Computed values

Ba2Y2O4IBr (P4mm, #99) by SevenNet-0 (machine-learned potential) => volume of the unit cell 478.7 Å³, number of formula units Z 2, volume per atom 23.94 Å³
PdHf18Sn5O48 (C2, #5) by DFT-r2SCAN => volume of the unit cell (Z = 2) 1742 Å³, volume per atom 12.10 Å³
B1 cesium iodide by DFT-PBE => volume of the unit cell (Z = 4) 484.3 Å³
TlAgUS3 (Cmcm) by r2SCAN+rVV10 => volume of the unit cell (Z = 4) 584.6 Å³
Cu2MoO6 (Pbcn, #60) by r2SCAN+rVV10 => volume of the unit cell 360.7 Å³, number of formula units Z 4
AsCl2Br (P1, #1) by rVV10 => volume of the unit cell 120.7 Å³, number of atoms in the cell 4, volume per atom 30.17 Å³
griceite (lithium fluoride) by DFT-PBE => volume of the unit cell (8 atoms) 66.89 Å³, volume per atom 8.361 Å³
LiAg3Cd2Ge2Se6Te2 (P1, #1) by DFT-HSE06 => volume of the unit cell 440.5 Å³, number of atoms in the cell 16